With DFT-r2SCAN, we obtain for PtZr (110) (Pm-3m, cubic) (PtZr-terminated, with PtZr beneath) a surface relaxation Δz of the outer Zr atoms (relative to the slab center, outward positive) of 0.14 Å and a surface relaxation Δz of the outer Pt atoms (relative to the slab center, outward positive) of -0.19 Å.
Calculations on PtFe2Sc6 (Immm, orthorhombic) with DFT-r2SCAN yield a distance between nearest iron atoms of 2.12 Å, a Sc–Fe nearest-neighbor distance of 2.61 Å and a Sc–Pt nearest-neighbor distance of 2.78 Å.
With DFT-r2SCAN, we obtain for W2Gd2O9 (P-1, triclinic) (T = 300 K) a κ_lat of 2.4 W m⁻¹ K⁻¹, a kL (no isotope scattering) of 2.4 W m⁻¹ K⁻¹, a κ_lat (grain size 100 nm) of 1.9 W m⁻¹ K⁻¹, a lattice contribution to the thermal diffusivity of 0.98 mm²/s, a ρc_v of 2.48 MJ/(m³ K) and a heat-capacity-weighted phonon–phonon linewidth in per cent of frequency of 2.8.
With DFT-HSE06, we obtain for Gd_Mg in wolframite-type magnesium molybdate (P2/c, monoclinic) (remark: further charges may be stable; 4f levels left out) a (+1/0) charge transition level above the VBM of 3.45 eV and a (+1/0) charge transition level below the CBM of 0.49 eV.
Calculations on gallium bismuthide (Pbcm, orthorhombic) with r²SCAN+rVV10 yield an average volume per atom of 26.9 Å³/atom.
Calculations on CdCuCsS2 (Cmme, orthorhombic) with DFT-HSE06 yield a computed band gap Eg of 3.23 eV.
With r²SCAN+rVV10, we obtain for ordered AgTe0.5S1.5 (Cmc2_1, orthorhombic) an effective mass of holes in the a direction of 0.97 mₑ, a mh* along c of 1.8 mₑ and an effective mass of holes in the b direction of 2.5 mₑ.
Calculations on In2HgTe2 (P2_1/m, monoclinic) with r²SCAN+rVV10 yield a reflectance at 450 nm of 52 %, a reflectance at 550 nm of 50 %, a reflectance at 633 nm of 44 % and a reflectance at 650 nm of 43 %.